Within r2SCAN, CaAg2Zn3 (P6/mmm) is found to have an EFG tensor eigenvalue Vzz for Zn of 4.57 ×10²¹ V/m², an asymmetry parameter η of the Zn EFG tensor of 0.48, an unsigned quadrupole coupling constant (QCC) of Zn of 13.5 MHz and a highest pure quadrupole resonance frequency of zinc of 3.88 MHz. GaO12Rb2Si4Tb (C2/c) was studied in r2SCAN, where its electron effective mass at 15° from the c axis equals 0.50 m₀, its electron effective mass along b equals 0.55 m₀ and its CB effective mass me* at 15° from the a* direction equals 0.57 m₀. Within BEEF-vdW, BaIn5Ir2 (Immm) is found to have a density of states N(E) averaged over approximately EF ± 0.2 eV of 0.511 states/eV per atom. CuFeO(PO4) (Pnma) was studied in r²SCAN+U, where its distance between the nearest phosphorus and oxygen atoms equals 1.52 Å, its distance between the nearest iron and oxygen atoms equals 1.91 Å and its distance between the nearest copper and oxygen atoms equals 1.96 Å. GeHfNi2O6 (R3) (at 600 kelvin) was studied in r²SCAN+U, where its 3rd-order/2nd-order force ratio in percent for thermal displacements with classical statistics equals 20, its percent 4-phonon contribution to τ⁻¹ of heat-carrying phonons equals 6 and its coherences' conductivity κC as a percentage of total lattice thermal conductivity equals 9. ClCsPaSe2 (P21/m) was studied in r²SCAN+rVV10, where its EFG tensor eigenvalue Vzz for Cs equals -6.53 ×10²¹ V/m², its asymmetry parameter η of the Cs EFG tensor equals 0.69, its unsigned quadrupole coupling constant (QCC) of Cs equals 0.541 MHz, its highest pure quadrupole resonance frequency of cesium equals 0.110 MHz, its EFG tensor eigenvalue Vzz for Cl equals 3.19 ×10²¹ V/m² and its asymmetry parameter η of the Cl EFG tensor equals 0.61. Within r2SCAN, HfNi2Si2 (I4/mmm) is found to have an EFG tensor eigenvalue Vzz for Hf of 1.24 ×10²¹ V/m², an asymmetry parameter η of the Hf EFG tensor of 0.00, an unsigned quadrupole coupling constant (QCC) of Hf of 101 MHz, a highest pure quadrupole resonance frequency of hafnium of 21.7 MHz, an EFG tensor eigenvalue Vzz for Ni of 0.74 ×10²¹ V/m² and an asymmetry parameter η of the Ni EFG tensor of 0.00. PbTaTi2 (P4/mmm) was studied in r2SCAN, where its EFG tensor eigenvalue Vzz for Ti equals -1.03 ×10²¹ V/m², its asymmetry parameter η of the Ti EFG tensor equals 0.00, its unsigned quadrupole coupling constant (QCC) of Ti equals 6.13 MHz, its highest pure quadrupole resonance frequency of titanium equals 1.31 MHz, its EFG tensor eigenvalue Vzz for Ta equals 32.4 ×10²¹ V/m² and its asymmetry parameter η of the Ta EFG tensor equals 0.00. P4Ta3V (P63/mmc) was studied in r2SCAN, where its calculated band gap equals 0.00 eV. ordered Mg0.5Cd0.5Ga2O4 (F-43m) was studied in LDA (remark: doubtful: it includes the strain energy of another functional's geometry), where its formation energy equals -2.12 eV per atom. Within r2SCAN, BiMg2Pd8 (Immm) is found to have a ⟨q_Bader⟩(Mg) of 1.60 e, a ⟨q_Bader⟩(Pd) of -0.48 e and a ⟨q_Bader⟩(Bi) of 0.68 e. B2Nb2Ni3 (Cmmm) was studied in r2SCAN, where its C44 equals 133 GPa, its C55 equals 212 GPa and its C66 equals 113 GPa. Pd8Sc (I4/mmm) was studied in r2SCAN, where its EFG tensor eigenvalue Vzz for Sc equals -0.18 ×10²¹ V/m², its asymmetry parameter η of the Sc EFG tensor equals 0.00, its unsigned quadrupole coupling constant (QCC) of Sc equals 0.936 MHz and its highest pure quadrupole resonance frequency of scandium equals 0.201 MHz. CaCu2Sc (P4/mmm) was studied in r2SCAN, where its unsigned quadrupole coupling constant (QCC) of Sc equals 11.3 MHz, its highest pure quadrupole resonance frequency of scandium equals 2.43 MHz, its EFG tensor eigenvalue Vzz for Cu equals -2.28 ×10²¹ V/m², its asymmetry parameter η of the Cu EFG tensor equals 0.00, its unsigned quadrupole coupling constant (QCC) of Cu equals 12.1 MHz and its highest pure quadrupole resonance frequency of copper equals 6.06 MHz. K8O6Pu (R-3) was studied in r²SCAN+rVV10, where its density of states at the Fermi energy equals 0.097 per eV per atom. C3Ni3Sc4Y2 (C2/c) was studied in r2SCAN, where its Y 4d partial density of states at the Fermi level per eV per Y atom equals 0.16, its Sc 3d partial density of states at the Fermi level per eV per Sc atom equals 0.11, its Ni 3d partial density of states at the Fermi level per eV per Ni atom equals 0.24 and its C 2p partial density of states at the Fermi level per eV per C atom equals 0.036.